Crystal & Symmetry & Functional & Result \\
\hline
C$_{11}$H$_{8}$N$_{4}$O$_{7}$ & P$\bar{1}$ & r²SCAN+rVV10 & conduction-band effective mass 4° off the ac-plane normal 4.9 m₀; conduction-band effective mass at 3° from the normal to the (001) plane 9.4 m₀; effective mass m$_{n}$* for electrons 3° away from the a axis 25 m₀ \\
La$_{3}$AlSe$_{6}$ & Cmc2$_{1}$ & r²SCAN+rVV10 & effective electron mass in the a direction 0.44 m₀; m$_{e}$* along b 1.8 m₀; effective electron mass in the c direction 3.5 m₀ \\
CsRb3Hg2Pb2 & Pm & DFT-r2SCAN & m$_{e}$* at 8° from [10$\bar{1}$] 0.39 m₀; m$_{e}$* at 10° from [101] 0.81 m₀; m$_{e}$* along b 0.82 m₀ \\
KPrSiSe$_{4}$ & P2$_{1}$ & r²SCAN+rVV10 & m$_{e}$* along b 0.69 m₀; effective electron mass in the a direction 1.0 m₀; electron effective mass perpendicular to the ab plane 8.4 m₀ \\
Cs$_{2}$PbHgO$_{4}$ & C2 & DFT-r2SCAN & conduction-band effective mass at 6° from the normal to the (001) plane 0.43 m₀; m$_{e}$* along b 0.75 m₀; effective mass m$_{n}$* for electrons 6° away from the a axis 0.77 m₀ \\
Ac(OH)S & P3m1 & DFT-r2SCAN & electron mass m* in the basal (ab) plane 0.42 m₀; effective electron mass in the c direction 0.49 m₀ \\
Be$_{4}$(P$_{2}$S$_{6}$)$_{3}$ & C2/m & r²SCAN+rVV10 & effective electron mass in the a direction 0.79 m₀; m$_{e}$* along b 1.2 m₀; electron effective mass perpendicular to the ab plane 16 m₀ \\
dysprosium manganite & P6$_{3}$cm & r²SCAN+U & electron mass m* in the basal (ab) plane 0.69 m₀; effective electron mass in the c direction 11 m₀ \\